Calculated properties

rigid-ion Morse (force field) predicts that tetragonal SrCaSn2O6 (I-42m) has a unit cell volume of 258.9 Å³, a number of formula units Z of 2 and a volume per atom of 12.94 Å³.